First-principles data

r²SCAN run on Ba4IrO6 (R-3c) finished: average linear thermal expansion coefficient at 100 K = 7.5 ppm/K, average linear thermal expansion coefficient at 200 K = 10.7 ppm/K, average linear thermal expansion coefficient at 300 K = 11.9 ppm/K, average linear thermal expansion coefficient at 400 K = 12.4 ppm/K, average linear thermal expansion coefficient at 500 K = 12.6 ppm/K, average linear thermal expansion coefficient at 700 K = 12.9 ppm/K
r²SCAN run on Ca5P8 (C2/m, no. 12) finished: average linear thermal expansion coefficient at 1000 K = 13.3 ppm/K
r²SCAN+U run on Sr2MnSi2O7 (P-421m) finished: average linear thermal expansion coefficient at 1000 K = 11.4 ppm/K
r²SCAN run on Co7Ti4Ge6 (Im-3m, no. 229) finished: average linear thermal expansion coefficient at 100 K = 5.6 ppm/K, average linear thermal expansion coefficient at 200 K = 9.1 ppm/K, average linear thermal expansion coefficient at 300 K = 10.2 ppm/K, average linear thermal expansion coefficient at 400 K = 10.5 ppm/K, average linear thermal expansion coefficient at 500 K = 10.7 ppm/K, average linear thermal expansion coefficient at 700 K = 10.9 ppm/K